crystal & symmetry & case & functional & remark & electron effective mass [m_e] \\
\hline
hafnium platinum sulfide (HfPtS4) & #1 & under 3 GPa pressure & DFT-LDA & - & 0.64 \\
rhombohedral CaO4U & - & - & HISS+SOC & doubtful & 4.23 \\
CdGePSb & #24 & - & HSE & - & 0.05 \\
ClCsGeO6 & #149 & +1.6% uniaxial deformation along [11-20] & GGA-PBEsol & - & 0.71 \\
cesium magnesium indium arsenide (CsMgInAs2) & #12 & - & r2SCAN+rVV10 & - & 0.19 \\
BrC2CsN2Ni & #139 & - & r²SCAN & - & 7.20 \\
GeHfO5Pb & #15 & - & r²SCAN & - & 1.20 \\
rubidium indium chromium bromide (RbInCrBr6) & #149 & - & r2SCAN+U+rVV10 & - & 18.00 \\
calcium bismuth hafnium oxide (Ca2BiHfO6) & #146 & - & r²SCAN & - & 3.80 \\
C8H3BrS3 & #14 & - & r2SCAN+rVV10 & - & 3.40 \\
Pt4SeS3 & I-42m & - & r2SCAN+rVV10 & - & 0.95 \\
C12H16N2O4 & #14 & - & r2SCAN+rVV10 & - & 7.90 \\